Computed values

Compound	Symmetry	Theory	Result
Se₈SnTaZr₂	Pm	rVV10	unit cell volume (Z = 1) 311.3 Å³; volume per atom 25.94 Å³
cubic Laves phase Cr₂Nb	-	r2SCAN meta-GGA	unit cell volume (Z = 8) 330.5 Å³
Ge₂Os₂Pu	I4/mmm	r2SCAN meta-GGA	unit cell volume 180.3 Å³; number of formula units Z 2
wurtzite MgS	P6₃mc	PET-OMAD-S (machine-learned potential)	unit cell volume (4 atoms) 90.15 Å³; volume per atom 22.54 Å³
CHf₄P₃	Pmmm	DFT (PBE)	unit cell volume (8 atoms) 133.2 Å³; volume per atom 16.65 Å³
Au₃BaCu₂	P6/mmm	r2SCAN meta-GGA	unit cell volume (Z = 1) 120.0 Å³
Al₂Au₂Sr	I4/mmm	r2SCAN meta-GGA	unit cell volume 217.7 Å³; number of formula units Z 2; volume per atom 21.77 Å³
CeAcPa2O8	I-4m2	r2SCAN meta-GGA	unit cell volume 342.2 Å³; number of formula units Z 2; volume per atom 14.26 Å³
TiNbN2	P321	DFT (PBEsol)	unit cell volume 128.9 Å³; number of formula units Z 3
Co₃Fe₂Ni₃	P-4m2	DFT (PBEsol)	unit cell volume 84.71 Å³; number of formula units Z 1
Ga3AlSeTe2S3	Cm	PET-OMat-S (machine-learned potential)	unit cell volume (20 atoms) 538.7 Å³
AsSrZn	C2/m	HSE06 hybrid DFT	unit cell volume (Z = 4) 307.3 Å³
LaAuCd2	Cmcm	r2SCAN meta-GGA	unit cell volume 387.7 Å³; number of formula units Z 4
GeNbO₆Sc	Pnc2	r2SCAN meta-GGA	unit cell volume (36 atoms) 389.5 Å³
AlGaN₂	Cm	PET-OMAD-S (machine-learned potential)	unit cell volume 174.8 Å³; number of formula units Z 4
CuMoO₄	C2/c	rVV10	unit cell volume 291.2 Å³; number of formula units Z 4
O₂Sc₂Se	P-3m1	HSE06 hybrid DFT	unit cell volume (Z = 1) 71.58 Å³
Fe₁₄GaGe	Cmmm	r2SCAN meta-GGA	unit cell volume (Z = 2) 383.0 Å³
Mo₂S₆W	Cm	SevenNet-l3i5+D3(BJ) (machine-learned potential)	unit cell volume 311.4 Å³; number of atoms in the cell 18; volume per atom 17.30 Å³
AgAsInO₅	P2₁/c	r2SCAN+rVV10	unit cell volume (32 atoms) 473.6 Å³; volume per atom 14.80 Å³
Pd5TlSb	P4/mmm	PET-OMAD-S (machine-learned potential)	unit cell volume 120.5 Å³; number of atoms in the cell 7; volume per atom 17.22 Å³
CdP2O6	P-31m	DFT (PBEsol)	unit cell volume 87.54 Å³; number of formula units Z 1
GaTi₃Zn₂	P4/mmm	r2SCAN+SOC	unit cell volume 91.52 Å³; number of formula units Z 1; volume per atom 15.25 Å³
LaMgNi₂P₂	P-3m1	MS0	unit cell volume (Z = 1) 94.75 Å³
Hf₂NZn	P6₃/mmc	MACE-MPA-0 (machine-learned potential)	unit cell volume 124.6 Å³; number of atoms in the cell 8; volume per atom 15.58 Å³
GdPtGe2	Immm	r2SCAN meta-GGA	unit cell volume 625.6 Å³; number of formula units Z 8
BaMo₆S₈ Chevrel phase	-	DFT (PBEsol)	unit cell volume (hexagonal axes) 851.5 Å³; number of formula units Z 3; volume per atom 18.92 Å³
Al₈CuNiTi₂	P4/mmm	EAM (force field)	unit cell volume 239.6 Å³; number of atoms in the cell 12
double perovskite Ba₂MoO₆Zn	-	r2SCAN meta-GGA	unit cell volume (Z = 4) 534.8 Å³
AgInNa₂Se₂	P-6m2	r2SCAN meta-GGA	unit cell volume 142.6 Å³; number of atoms in the cell 6
Ag₃Al₈Ti	C222	DFT (PBE)	unit cell volume 442.6 Å³; number of formula units Z 2
Ti3Mo4	I4/mmm	PET-MAD-S 1.6 (machine-learned potential)	unit cell volume 226.8 Å³; number of formula units Z 2